crystal & symmetry & system & functional & result \\
\hline
orthorhombic thallium dihydrogen phosphite (TlH$_{2}$PO$_{3}$) & #33 & - & r2SCAN & dominant Raman mode frequency 2446 1/cm; integrated intensity of the strongest Raman line as a percentage of the total 13; absolute Raman scattering efficiency of the strongest line 73 ×10⁻⁹ per cm per sr; sum of the scattering efficiencies of all Raman lines 550 ×10⁻⁹ per cm per sr; average electronic contribution to the dielectric constant 3.00 \\
monoclinic VBrCl$_{3}$ & #11 & - & r²SCAN+U+rVV10 & energy above hull (E$_{hull}$) 103 meV/atom; theoretical density 2.66 g/cm^3 \\
monoclinic PbS$_{3}$ & #11 & - & r²SCAN and r²SCAN+rVV10 & ε$_{∞}$ 11.7; ionic dielectric constant ε$_{ion}$ 13.0; RI 3.43; double refraction 0.929; reflectance in the transparent region below the gap 0.300; α$_{el}$ 19.0 Å³ per formula unit \\
tetragonal Mg$_{4}$Al & #87 & - & PET-MAD-S 1.6 (machine-learned potential) & Hill-averaged shear modulus G$_{H}$ 20.99 GPa; VRH-averaged elastic modulus E 54.17 GPa; ν (Hill average) 0.290; longitudinal sound speed in the polycrystalline material 6.026 km s⁻¹; transverse sound velocity v$_{t}$ of the polycrystalline aggregate 3.276 km s⁻¹; θ$_{D}$ from elastic constants 393.9 K \\
monoclinic NH$_{4}$PO$_{2}$N$_{2}$H$_{4}$ & #14 & - & r²SCAN+rVV10 & energy above hull (E$_{hull}$) 0.0 meV/atom; cohesive energy 3.85 eV per atom; theoretical density 1.60 g/cm^3 \\
orthorhombic NiCoFeO$_{4}$ & #74 & - & r²SCAN+U and HSE06 & ε$_{∞}$ 5.76; ionic dielectric constant ε$_{ion}$ 4.16; RI 2.40; double refraction 0.185; reflectance in the transparent region below the gap 0.170; α$_{el}$ 10.1 Å³ per formula unit \\
(10$\bar{1}$0) hexagonal LaPt$_{5}$ surface & #191 & half a plane of LaPt termination above Pt & r2SCAN & outward displacement of the outermost La atoms relative to the slab centre -0.39 Å; outward displacement of the outermost Pt atoms relative to the slab centre -0.13 Å \\
orthorhombic VNiB & #62 & - & r2SCAN & magnetic moment 0.0 μ_B/atom \\